First-principles data

Within HSE06 hybrid DFT, CdHg<sub>3</sub>Te<sub>4</sub> in Pmm2 is found to have a volume of the conventional unit cell of 282.7 Å³ and a number of formula units Z of 1.

TaWSe<sub>4</sub> in P-3m1 was studied in r²SCAN+D4, where its conventional cell volume (Z = 2) equals 258.6 Å³.

β′-ZnAg in Pm-3m was studied in DFT (PBE), where its unit-cell volume (2 atoms) equals 32.27 Å³.

Within DFT (PBE), Zr<sub>3</sub>NbB<sub>8</sub> in P6/mmm is found to have a volume of the unit cell of 120.1 Å³ and a number of formula units Z of 1.

Within vdW-DF-cx, Bi12SiO20 in I23 is found to have a cell volume (66 atoms) of 1021 Å³.

GaAsTe in P2<sub>1</sub> was studied in rev-vdW-DF2, where its cell volume V equals 168.8 Å³ and its number of formula units Z equals 2.

TaNbP<sub>2</sub> in Pmm2 was studied in MACE-MPA-0 (machine-learned potential), where its cell volume V equals 124.0 Å³ and its number of formula units Z equals 2.

Within DFT (PBEsol), Rb<sub>2</sub>LaInTe<sub>4</sub> in P2/m is found to have a cell volume of 300.7 Å³ and a number of atoms in the cell of 8.

wurtzite boron nitride was studied in DFT-LDA, where its unit cell volume (4 atoms) equals 23.17 Å³.

Within SevenNet-l3i5 (machine-learned potential), HfO<sub>2</sub> (hafnium oxide) in Pca2<sub>1</sub> is found to have a unit cell volume (12 atoms) of 135.3 Å³ and a volume per atom of 11.27 Å³.

P<sub>2</sub>O<sub>2</sub>S in I4/mmm was studied in MACE-MPA-0 (machine-learned potential), where its conventional cell volume (Z = 2) equals 129.9 Å³.

Within r2SCAN meta-GGA, In<sub>4</sub>PAs<sub>2</sub>Sb in P3m1 is found to have a volume of the conventional unit cell (8 atoms) of 235.4 Å³ and a volume per atom of 29.42 Å³.

MnNi<sub>3</sub>Be<sub>4</sub> in R-3m was studied in r²SCAN+rVV10, where its conventional cell volume (hexagonal axes, 24 atoms) equals 217.0 Å³.

Mg<sub>2</sub>Zn<sub>3</sub>Se<sub>5</sub> in I4/mmm was studied in MACE-MPA-0 (machine-learned potential), where its conventional cell volume equals 398.2 Å³ and its number of atoms in the cell equals 20.

Within r2SCAN meta-GGA, U<sub>3</sub>O<sub>8</sub> (triuranium octoxide) in P-31m is found to have a unit-cell volume (11 atoms) of 149.2 Å³ and a volume per atom of 13.56 Å³.

Fe<sub>2</sub>SeS<sub>3</sub> in P2<sub>1</sub> was studied in r²SCAN+rVV10, where its volume of the unit cell (12 atoms) equals 164.8 Å³.